Computed values

formula, space group, method, remark, result
C6H2N3Cl3, P21, r2SCAN, -, non-SOC r2SCAN band gap 3.30 eV
"F-43m AlAs(110) on P-4m2 AlGaAs2(100) [zincblende (110)], fit 3", -, r2SCAN+rVV10 with dielectric-dependent hybrid r2SCAN band edges, this method missed its lab check, VBM of AlAs relative to AlGaAs₂ -0.32 eV; CBM of AlAs relative to AlGaAs₂ 0.06 eV
glassy Al₀.₆₉Ti₀.₃₁O₁.₆₅₅, -, r2SCAN+rVV10, a learned potential made the glass, mass density (ρ) 3.47 g/cm³
Ba₃Ni/a-ZrO₂ interface, -, r2SCAN, a learned potential made the glass, work function of the separated electrode 2.342 eV
C₁₆H₂₀S₂, "C222₁, #20", r2SCAN+rVV10, -, volume per atom 8.5 Å³/atom
Ag2CdSnSe4, I-42m, r2SCAN, -, lowest zone-centre optic mode frequency (negative when imaginary) 27.38 cm-1
BaCoO₆Te, "P312, #149", r2SCANh, -, calculated band-gap energy 2.39 eV
AlCd₂NaTe₄, "Pmn2₁, #31", a fit to the RPA's screening (on r2SCAN's bands), -, screening parameter 1.10 Å⁻¹